Calculated properties

Calculations on Cs₃Pr₂NdSe₆ (C2/m) with HSE06 (remark: 4f levels left out) yield a calculated min. direct gap of 2.93 eV. With r2SCAN+U, we obtain for Cs₄BaPu₃O₁₂ (R3̄) a calculated min. direct gap of 1.39 eV and a calculated E_g^SOC of 1.25 eV.